{"compound": "cubic SnRb2Br6", "method": "GGA-PBEsol", "remark": "doubtful", "relative permittivity εr (electronic contribution, averaged over directions)": 3.646, "directionally averaged long-wavelength refractive index": 1.909}
{"compound": "ScAl2Ge", "space_group": "P4/mmm", "method": "r²SCAN", "minimum Al–Al interatomic distance [Å]": 2.83, "NN Sc–Ge separation [Å]": 2.83}
{"compound": "Y2Se3", "space_group": "Fddd", "system": "Y vacancy, site 16g at 0.12 0.12 0.38, in the growth that favours it most", "method": "r2SCAN+rVV10 with HSE06 band edges", "remark": "further charges may be stable", "midgap formation energy [eV]": 2.58}
{"compound": "orthorhombic Sn2Rb6S7", "space_group": "P212121, no. 19", "method": "r2SCAN+rVV10", "K0 [GPa]": 20}
{"compound": "trigonal Zn6NiZr2", "space_group": "P-3m1, no. 164", "method": "r²SCAN", "optical absorption per unit volume of a small spherical particle in water between 400 and 700 nm [μm²/μm³]": 18, "optical absorption per unit volume of a small spherical particle in water between 700 and 1350 nm [μm²/μm³]": 5.3}
{"compound": "trigonal ULi2At6", "space_group": "P-31m, no. 162", "method": "r2SCAN+rVV10", "U-projected spin moment magnitude from a calculation with spin-orbit coupling [Bohr magnetons]": 2.08}
{"compound": "ZnGeP2", "space_group": "P-4m2", "method": "HSE", "electronic dielectric constant": 9.88, "index of refraction": 3.14, "optical birefringence": 0.025, "below-bandgap Fresnel reflectance": 0.267, "electronic polarizability volume [Å³ per formula unit]": 14.2, "experimental value": "ZnGeP2 (I-42d): size of the birefringence = 0.04 (at 10600 nm); ZnGeP2 (chalcopyrite, I-42d): electronic permittivity = 10.07, refractive index = 3.09"}
{"compound": "orthorhombic Al6Ta5", "space_group": "Cmmm, no. 65", "method": "GGA-PBEsol", "atomic volume [Å^3/atom]": 16.3}
{"compound": "cubic ZnHgRb2F6", "space_group": "Fm-3m, no. 225", "method": "r²SCAN", "theoretical band-gap energy [eV]": 2.30}
{"compound": "orthorhombic Ga2STe2", "space_group": "Imm2, no. 44", "system": "-1.5% isotropic strain within the (100) plane", "method": "DSH", "theoretical band-gap energy [eV]": 2.41}
{"compound": "tetragonal ZnPt2Ni", "space_group": "P4/mmm, no. 123", "method": "r²SCAN", "density of states at the Fermi level with spin-orbit coupling [per eV per atom]": 0.54, "binding energy per atom relative to free atoms (SOC included) [eV atom⁻¹]": 4.43}
{"compound": "tetragonal InCu2Pt6", "space_group": "P42/mnm, no. 136", "method": "r²SCAN", "Drude plasma frequency [eV]": 3.76, "square root of the mean-square Fermi velocity [×10⁵ m/s]": 4.02, "ρλ [×10⁻¹⁶ Ω m²]": 15.4, "lowest Drude plasma frequency [eV]": 3.70, "maximum plasma energy ħω_p [eV]": 3.87, "ρλ along the most favorable axis [×10⁻¹⁶ Ω m²]": 13.2}
{"compound": "monoclinic MgY4Se7", "space_group": "Cm, no. 8", "system": "p-type carriers", "method": "HSE06+SOC", "thermoelectric power at 900 K and a carrier density of 1e+18 cm⁻³ [μV K⁻¹]": 594, "thermoelectric power at 900 K and a carrier density of 1e+19 cm⁻³ [μV K⁻¹]": 398, "thermoelectric power at 900 K and a carrier density of 1e+20 cm⁻³ [μV K⁻¹]": 210, "thermoelectric power at 900 K and a carrier density of 1e+21 cm⁻³ [μV K⁻¹]": 72}
{"compound": "LaBi(100)/CdZnTe2(100) [zincblende (110)]", "method": "r2SCAN+rVV10", "remark": "this method failed a lab check: work of separation", "work of separation (WoS) [J/m²]": 0.494}
{"compound": "monoclinic TiZrI5Br", "space_group": "Cm, no. 8", "method": "r2SCAN+D3(BJ)", "theoretical density [g/cc]": 4.867, "⟨dNN⟩ [Å]": 2.760, "cell parameter a [Å]": 7.134, "cell length b [Å]": 12.59, "lattice parameter c [Å]": 6.483, "β angle of the conventional unit cell [deg]": 90.72}
{"compound": "tetragonal ZnK2RbH5", "space_group": "I4/mcm, no. 140", "method": "r²SCAN", "K quadrupolar coupling magnitude [MHz]": 2.23, "highest NQR transition frequency for K [MHz]": 1.12, "principal EFG component Vzz at the Zn site [×10²¹ V/m²]": -1.12, "quadrupole asymmetry parameter for zinc": 0.00, "Zn quadrupolar coupling magnitude [MHz]": 3.30, "highest NQR transition frequency for Zn [MHz]": 0.991}
{"compound": "tetragonal GaAuRh2", "space_group": "P4/mmm, no. 123", "method": "r²SCAN", "ε2^inter(0.5 eV)": 46, "ε2^inter(0.75 eV)": 31, "ε2^inter(1 eV)": 28, "ε2^inter(1.25 eV)": 23, "ε2^inter(1.5 eV)": 22, "ε2^inter(2 eV)": 20}
{"compound": "rhombohedral Np3YK4S8", "space_group": "R-3m, no. 166", "method": "r2SCAN+rVV10", "Nv at room temperature [cm⁻³]": 7e+19, "spacing between the uppermost valence band and the next one of like spin [eV]": 0.00, "absolute energy difference between the majority- and minority-spin VBMs [eV]": 2.21}
{"compound": "trigonal In3KO2F6", "space_group": "P-3m1, no. 164", "method": "r²SCAN", "me* (∥ ab) [m0]": 0.48, "effective electron mass in the c direction [m0]": 0.88}
{"compound": "tetragonal Pd2BiLiO4", "space_group": "P4/nmm, no. 129", "system": "p-type carriers", "method": "HSE06+SOC", "thermoelectric power at room temperature and a carrier density of 1e+18 cm⁻³ [μV K⁻¹]": 482, "thermoelectric power at room temperature and a carrier density of 1e+19 cm⁻³ [μV K⁻¹]": 288, "thermoelectric power at room temperature and a carrier density of 1e+20 cm⁻³ [μV K⁻¹]": 121, "thermoelectric power at room temperature and a carrier density of 1e+21 cm⁻³ [μV K⁻¹]": 33}
{"compound": "orthorhombic Sr4SbNTe", "space_group": "Cmcm, no. 63", "method": "r2SCAN+SOC", "remark": "The undoped crystal's own electrons and holes change the coefficient by 10 μV/K or more up to 10¹⁹ per cm³ at 900 K, and the second set's often at heavier doping and lower temperature too. Those values hang on the gap, and on giving electrons and holes the same relaxation time. r2SCAN usually makes a gap too narrow. HSE06 gives these bands a gap of 1.09 eV", "intrinsic σ/τ along the a axis at 600 K [×10¹⁸ per Ω m s]": 0.0056, "intrinsic σ/τ along the a axis at 900 K [×10¹⁸ per Ω m s]": 0.10, "intrinsic electrical conductivity in the b direction divided by the relaxation time at 600 K [×10¹⁸ per Ω m s]": 0.0017, "intrinsic electrical conductivity in the b direction divided by the relaxation time at 900 K [×10¹⁸ per Ω m s]": 0.029, "intrinsic σ/τ along c at 600 K [×10¹⁸ per Ω m s]": 0.0057, "intrinsic σ/τ along c at 900 K [×10¹⁸ per Ω m s]": 0.11}
{"compound": "Ag2Hg2Te3O12", "space_group": "P21/c", "method": "HSE", "theoretical band-gap energy [eV]": 1.60}
{"compound": "cubic Rh4TiHf3Sb4", "space_group": "P-43m, no. 215", "method": "r²SCAN", "remark": "without LO-TO splitting", "ω_max(Γ) [cm⁻¹]": 236}
{"compound": "LiMo2O4", "space_group": "Imma", "method": "r2SCAN+U+rVV10", "formation energy [eV atom⁻¹]": -2.02}
{"compound": "hexagonal FeMn3W2", "space_group": "P63/mmc, no. 194", "method": "r²SCAN", "magnetization M [μ_B/atom]": 0.00}
{"compound": "monoclinic CoAg2TlF8", "space_group": "P2/m, no. 10", "method": "r2SCAN+U", "electron DOS mass mde [m0]": 26, "effective DOS Nc (T = 300 K) [cm⁻³]": 3.4e+21, "spacing of the two lowest conduction bands in the spin channel of the CBM [eV]": 0.20, "valence-band hole effective mass [m0]": 11, "hole density-of-states effective mass [m0]": 19, "Nv at room temperature [cm⁻³]": 2.2e+21}
{"compound": "orthorhombic ZnAs2", "space_group": "Pna21, no. 33", "method": "HSE", "theoretical band-gap energy [eV]": 1.67, "experimental value": "ZnAs2 (P21/c): band gap = 0.9 eV (298 K)"}
{"compound": "triclinic Ga5Zn4CsTe3Se9", "space_group": "P1, no. 1", "method": "r2SCAN+rVV10", "K0 [GPa]": 39}
{"compound": "orthorhombic SnKBr3", "space_group": "Cmcm, no. 63", "method": "r2SCAN+rVV10", "NN Sn–Br separation [Å]": 2.93, "NN K–Br separation [Å]": 3.25}
{"compound": "CuSnBr3", "space_group": "C2/m", "method": "r2SCAN+rVV10", "energy above the hull (EAH) [meV atom⁻¹]": 47, "cohesive energy [eV atom⁻¹]": 3.00, "theoretical density [g/cc]": 4.96, "heat of formation with spin-orbit effects included [eV atom⁻¹]": -0.585}
{"compound": "NaAg2RhF8", "space_group": "P-1", "method": "HSE", "magnitude of the largest Rh magnetic moment within atomic spheres [Bohr magnetons]": 0.61, "magnitude of the largest Ag magnetic moment within atomic spheres [Bohr magnetons]": 0.31, "magnitude of the largest F magnetic moment within atomic spheres [Bohr magnetons]": 0.15}
{"compound": "hexagonal IrRh3Ca2", "space_group": "P63/mmc, no. 194", "method": "r²SCAN", "Ca-3d N(EF) per eV per Ca atom": 0.13, "Rh-4d N(EF) per eV per Rh atom": 0.76, "Ir-5d N(EF) per eV per Ir atom": 0.73}